First-principles data

| crystal | space group | theory | remark | result |
|---|---|---|---|---|
| Pd-Hg-Pb compound Pd₃Hg₄Pb₃ | Im3̄m | r²SCAN+rVV10 | - | unit cell volume (Z = 4) 896.8 Å³ |
| Bi₄O₃(BO₃)₂ | P2₁/c | HSE06+D3 | - | unit cell volume 792.6 Å³; number of formula units Z 4; volume per atom 13.21 Å³ |
| θ-Ni₂Si | P6₃/mmc | PBEsol | - | volume of the unit cell (Z = 2) 63.76 Å³ |
| SnSiO₄ | P2₁ | PET-OMat-S (machine-learned potential) | - | volume of the conventional unit cell 186.0 Å³; number of atoms in the cell 12 |
| Ga₂GeSe | I4̄2d | r2SCAN | - | cell volume (16 atoms) 380.0 Å³ |
| BaIrGeO₆ | P312 | PBEsol | not the ground state; doubtful | unit cell volume (9 atoms) 129.8 Å³; volume per atom 14.43 Å³ |
| Ga₃Al₂N₂As₃ | R3m | LDA | - | unit-cell volume (hexagonal axes, Z = 3) 511.9 Å³ |
| Lu-Cu-Sn compound Lu₂Cu₂Sn | P4/mbm | r2SCAN | - | unit cell volume (10 atoms) 196.0 Å³; volume per atom 19.60 Å³ |
| In₅Al₂P₄As₃ | R3m | GFN1-xTB (tight binding) | - | cell volume (hexagonal axes) 1051 Å³; number of atoms in the cell 42 |
| W-Mo compound W₃Mo | P4/mmm | AM05 | - | volume of the conventional unit cell 62.60 Å³; number of atoms in the cell 4 |
| TaVW₂O₁₁ (tantalum vanadium tungsten oxide) | R3m | PET-MAD-S 1.6+D3(BJ) (machine-learned potential) | - | unit cell volume (hexagonal axes) 653.7 Å³; number of formula units Z 3 |
| Si₇C | Amm2 | PET-OMat-S (machine-learned potential) | - | cell volume 281.4 Å³; number of formula units Z 2 |
| Hg₃InI₄ (mercury indium iodide) | Cmcm | r²SCAN+rVV10 | - | unit cell volume (Z = 4) 1218 Å³ |
| CaFe₂O₂(AsO₄)₂ | C2/m | r²SCAN+U | - | cell volume (Z = 2) 366.6 Å³; volume per atom 12.22 Å³ |
| SnGe (tin germanide) | P6₃/mmc | PBEsol | - | unit-cell volume 95.15 Å³; number of atoms in the cell 4 |
| Mn₃NF₃ | Pm3̄m | r²SCAN+U | - | unit cell volume 86.38 Å³; number of formula units Z 1; volume per atom 12.34 Å³ |